Within r²SCAN, Zr$_5$Ga$_2$Sn in #140 is found to have a net spin moment (with spin-orbit coupling) of 3.82 μB per formula unit. NdTm$_3$S$_6$ in #11 was studied in HSE06 (remark: 4f levels left out), where its calculated band gap equals 1.79 eV. Within r²SCAN+rVV10, Sr$_3$AlP$_3$ in #64 is found to have a hole mass (along c) of 0.85 m_e, a hole mass (along b) of 1.7 m_e and a hole mass (along a) of 4.5 m_e. BiTeO4 in Cc was studied in r²SCAN, where its depth of the self-trapped electron's level equals 2.11 eV, its electron self-trapping energy equals 0.72 eV and its self-trapping energy of an electron on a metal or metalloid equals 0.72 eV. Cu$_3$TaSe$_3$S in #160 (at 600 K) was studied in r²SCAN, where its median free path (heat carriers) equals 48 nm, its median speed (heat carriers) equals 1.9 km/s and its median lifetime (heat carriers) equals 23 ps. Within r²SCAN, Na$_9$O$_2$Br$_3$ in #164 is found to have an electron mass (in the ab plane) of 0.64 m_e and an electron mass (along c) of 0.19 m_e. Within r²SCAN+rVV10, Ru (10$\bar{1}$0)/ZrS$_3$ monolayer (remark: the sheet didn't stay whole) is found to have a unrelaxed work of separation of 4.327 J/m², a spacing of 1.621 Å, a work function of the contact of 4.847 eV and a change of vacuum level on adding the sheet of -0.013 eV. InSbSe in #156 was studied in HSE06, where its calculated band gap equals 0.37 eV.